DFT results

We ran DFT-r2SCAN on MgC [Fm-3m] and found that its conventional cell volume is 99.20 Å³, its number of formula units Z is 4 and its volume per atom is 12.40 Å³. When Zn3Cd [Pm-3m] is calculated with DFT-PBEsol, the conventional cell volume is 63.87 Å³ and the number of formula units Z is 1. We ran r²SCAN+D3(BJ)-ATM on InGa<sub>3</sub>N<sub>3</sub>As [Amm2] and found that its conventional cell volume is 236.4 Å³, its number of atoms in the cell is 16 and its volume per atom is 14.78 Å³. We ran DFT-PBE on Si<sub>7</sub>Ge [P-43m] and found that its conventional cell volume is 166.4 Å³ and its number of formula units Z is 1.